compound; space group; theory; remark; νH; isotropic aggregate VS [km/s]; θD from elastic constants [K]
InHF2; P63/mmc; DFT (r2SCAN); doubtful: two programs disagree under PBEsol; 0.469; 0.650; 83.25